First-principles data

Cu$_{2}$AuPS$_{4}$ [#121] by r2SCAN meta-GGA → ordinary refractive index 3.165, index of refraction for c-polarized light 3.017
ZnCdSSe [Cm], +1% biaxial strain in the (001) plane, other dimensions held by BLYP+D3(BJ) → elastic strain energy 1.466 meV atom⁻¹, average in-plane stress (σ$_{xx}$ + σ$_{yy}$)/2 (tensile > 0) 1.193 GPa
SrMnOS [#62] by r2SCAN meta-GGA → max. atomic-sphere spin moment m$_{s}$ 3.73 μ_B, energy by which the best altermagnetic configuration is favored over the best non-altermagnetic one -48 meV per magnetic atom
TiNi$_{5}$Si [#123] by r2SCAN meta-GGA → avg. Im ε$_{inter}$ for λ from 800 to 2500 nm 33
Ca5PtGe2 [I4/mcm] by r2SCAN meta-GGA → resistivity–mean free path product along the worst axis 59.0 ×10⁻¹⁶ Ω m²
trigonal InGaAl2Br8 [P-3m1, #164] by r2SCAN+rVV10 → In 5s orbital occupancy per atom 2.0, occupied In 5s band center relative to the valence band maximum -1.85 eV, In 5p orbital occupancy per atom 0.7, Ga 4s orbital occupancy per atom 1.9, occupied Ga 4s band center relative to the valence band maximum -3.07 eV, Ga 4p orbital occupancy per atom 0.8
sanmartinite (zinc tungsten oxide), lithium dopant on a zinc site (Li$_\text{Zn}$) by r2SCAN with HSE06 band edges → (1−/0) defect level above the top of the valence band 0.65 eV, (1−/0) defect level below the bottom of the conduction band 3.73 eV
CuNiSn$_{4}$ [#123] by r2SCAN meta-GGA → mean atomic volume 21 Å³/atom
Ti4Ta2Nb2Mo [P-1] by r2SCAN meta-GGA → elastic constant C$_{24}$ 0.7 GPa, elastic constant C$_{25}$ -2.3 GPa, elastic constant C$_{26}$ 1.0 GPa, elastic constant C$_{34}$ 3.2 GPa, elastic constant C$_{35}$ -1.5 GPa, elastic constant C$_{36}$ -3.0 GPa
matlockite-type BaFCl [P4/nmm], +3.6% shear strain between [001] and [110] by PET-MAD-S 1.6 (machine-learned potential) → elastic strain energy 1.927 meV atom⁻¹, τ 0.722 GPa
Y6RhAu5 [Immm] by r2SCAN meta-GGA → N(E$_{F}$) including spin-orbit coupling 0.58 per eV per atom
KTlSiTe$_{2}$S [#12] by r2SCAN+rVV10 shifted to the HSE06 gap → theoretical excess of the optical onset over the energy gap 0.15 eV, photon energy hν at the 10 per micron onset of direct absorption 2.81 eV, direct-transition absorption coefficient α(589 nm) 0.00 per μm, ideal solar conversion efficiency of a 0.5 micron thick PV cell without phonon-assisted absorption 16.0 %